Calculated properties

| compound | symmetry | system | method | remark | scalar surface stress ½ Tr f (positive if tensile) [N/m] |
|---|---|---|---|---|---|
| FeB-type thorium monosilicide | - | (101) facet, outermost layer Th, subsurface Th and Si | r²SCAN | - | 2.0 |
| K2SmP2S7 | C2 | (20-1) facet, outermost layer S, subsurface SmS3 | r2SCAN+rVV10 | 4f levels left out | 0.1 |
| Sr2Ca3Ag2 | C2/m | (001) facet, outermost layer half a plane of Ca, subsurface Sr | r²SCAN | - | 0.5 |
| calcium ferrate(IV) | P2_1/c | (010) facet, outermost layer 2 O, subsurface Ca | r²SCAN | - | 1.2 |